formula & symmetry & theory & remark & net magnetic moment μ [μB/atom] \\
\hline
monoclinic Fe$_{2}$Cs$_{3}$Cl$_{7}$F$_{2}$ & Cm, No. 8 & r²SCAN+U+rVV10 & - & 0.0 \\
rhombohedral BaMgC$_{2}$O$_{6}$ & R-3, No. 148 & r2SCAN meta-GGA & - & 0.0 \\
tetragonal cesium strontium bromide Cs$_{2}$SrBr$_{4}$ & I4/mmm, No. 139 & r²SCAN+rVV10 & - & 0.0 \\
triclinic lithium germanide Li$_{9}$Ge$_{2}$ & P-1, No. 2 & r2SCAN meta-GGA & - & 0.0 \\
tetragonal WO$_{3}$ & P4/nmm, No. 129 & r²SCAN+D4 & - & 0.0 \\
NiPtP4 & P21/c & r2SCAN meta-GGA & - & 0.0 \\
Ti3NiN & I4/mcm & r²SCAN+rVV10 & the magnetic order is undecided & 0.1 \\
3R-NbS$_{2}$ & - & r²SCAN+rVV10 & - & 0.0 \\
tetragonal potassium silver sulfide KAgS & P4/nmm, No. 129 & r2SCAN meta-GGA & - & 0.0 \\
c-Na$_{3}$PSe$_{4}$ & - & HSEsol & - & 0.0 \\
orthorhombic indium selenide InSe & Pnnm, No. 58 & r2SCAN meta-GGA & - & 0.0 \\
orthorhombic lead scandium selenide PbSc$_{2}$Se$_{4}$ & Cmcm, No. 63 & r²SCAN+rVV10 & - & 0.0 \\
CaPb2OsO6 & P21/c & r2SCAN meta-GGA & - & 0.2 \\
Na3YCl6 & R-3 & r²SCAN+rVV10 & - & 0.0 \\
Ge2P2Se6 & R-3 & r²SCAN+rVV10 & - & 0.0 \\
Ag3SCl & R3 & r2SCAN meta-GGA & - & 0.0 \\
orthorhombic Tl$_{3}$BH$_{4}$Cl$_{2}$ & Amm2, No. 38 & vdW-DF-cx & - & 0.0 \\
SrNiAl2Si & I4mm & r2SCAN meta-GGA & - & 0.0 \\
LaAg2AlS4 & I-42m & r2SCAN meta-GGA & - & 0.0 \\
monoclinic potassium thallium iodide K$_{2}$Tl$_{3}$I$_{5}$ & C2/m, No. 12 & r²SCAN+rVV10 & - & 0.0 \\
F6HN & I-42m, no. 121 & r²SCAN+rVV10 & - & 0.0 \\
monoclinic Hg$_{2}$Zn$_{3}$C$_{4}$N$_{4}$Cl$_{2}$ & Cm, No. 8 & r²SCAN+rVV10 & - & 0.0 \\
Cs2Pt & P63/mmc & r2SCAN meta-GGA & - & 0.0 \\
trigonal nickel beryllium arsenide Ni$_{2}$Be$_{2}$As & P-3m1, No. 164 & GGA-PBE & - & 0.0 \\